Q: What does PBEsol give for rhombohedral Ba$_2$BiTaO$_6$ (pressurized to 9 GPa)?
A: The atomic volume is 14.6 Å³ per atom.

Q: What does PET-OMAD-S (machine-learned potential) give for In4As3Sb (space group R3m) (-1.5% biaxial strain in the (0001) plane)?
A: The atomic volume is 29.2 Å³ per atom.

Q: What does r2SCAN give for Ba2CaMg3 (space group P4/mmm)?
A: The free-carrier plasma frequency is 3.68 eV, the √⟨v_F²⟩ is 5.10 ×10⁵ m/s, the λ × ρ$_0$ is 19.7 ×10⁻¹⁶ Ω m², the lowest Drude plasma frequency is 3.33 eV, the largest principal value of ω$_p$ is 3.84 eV and the product of bulk resistivity and mean free path (ρ$_{0λ}$) along the optimal axis is 18.1 ×10⁻¹⁶ Ω m².

Task: estimate the HSE06 result for Sr$_2$Pt$_3$ZnSb$_4$ (space group P$\bar{4}$m2) (remark: doubtful: it includes the strain energy of another functional's geometry).
Answer: ΔE$_f$ -0.83 eV/atom

Task: estimate the r2SCAN+rVV10 shifted to the HSE06 gap result for AgPuH$_2$Cl$_8$ (space group P$\bar{1}$).
Answer: n(0) 2.08, high-frequency dielectric constant ε$_∞$ 4.33, 589 nm refractive index 1.82, optical birefringence (λ → ∞) 0.459, optical anisotropy Δn (589 nm) 1.247 and absorption threshold for vertical transitions at α = 1 μm⁻¹ 1.44 eV

Task: estimate the r2SCAN with HSE06 band edges result for the Sb/CdTe (110) interface (remark: this method failed a lab check: a barrier's change between two contacts on one III–V crystal; this method failed a lab check: a barrier's change between two nitrides or other such compounds on Si or Ge).
Answer: n-type barrier height 0.393 eV and p-type barrier height 0.850 eV
When Sb on CdTe is measured, the Schottky barrier for electrons is 0.76 eV (300 K, n-type, highest reported value) and the Schottky barrier for holes is 0.97 eV.

Q: What does r2SCAN+rVV10 give for the vacancy-ordered double perovskite Cs$_2$ZrCl$_6$ (100)/kesterite Cu$_2$ZnSnS$_4$ (100) interface, lattice match 2?
A: The W$_{sep}$ is 0.117 J m-2.

Q: What does r2SCAN+rVV10 give for Ge3Te2Se (space group Pmmn)?
A: The hole effective mass along a is 0.055 m_e, the m$_h$* along b is 0.18 m_e and the effective mass of holes in the c direction is 0.47 m_e.